DFT results

Crystal, Space group, Functional, me* along b [m_0], me* (2° from [100]) [m_0], Electron effective mass in a direction tilted 2 degrees from the perpendicular to the ab plane [m_0]
ordered Ca3Sb1.5P0.5, P2_1/c, r2SCAN+rVV10, 0.89, 0.97, 1.1